Computed values

We ran r²SCAN+U on AcCo$_{3}$Tl$_{2}$F$_{12}$ (R$\bar{3}$) and found that its magnetisation is 0.42 T and its spin polarisation at Fermi level is -100 %.
We ran DFT-r2SCAN on Pd$_{3}$CuO$_{6}$ (R3) and found that its magnetisation is 0.11 T and its spin polarisation at Fermi level is 71 %.
When RuRb$_{3}$F$_{6}$ (P$\bar{1}$) is calculated with DFT-r2SCAN, the magnetisation is 0.062 T.
When InAgLa$_{3}$ (Cmcm) is calculated with DFT-r2SCAN, the magnetisation is 0.010 T and the spin polarisation at Fermi level is 4 %.
We ran r²SCAN+U on Pu$_{2}$Tl$_{2}$Cl$_{7}$ (Cmmm) and found that its magnetisation is 0.38 T and its spin polarisation at Fermi level is 100 %.
When UTa3O10 (Fddd) is calculated with r²SCAN+U, the magnetisation is 0.062 T.
When USrCsCl$_{6}$ (P$\bar{3}$1c) is calculated with r²SCAN+U, the magnetisation is 0.097 T.
We ran DFT-r2SCAN on Ti5B2Te (I4/mcm) and found that its magnetisation is 0.062 T and its spin polarisation at Fermi level is -30 %.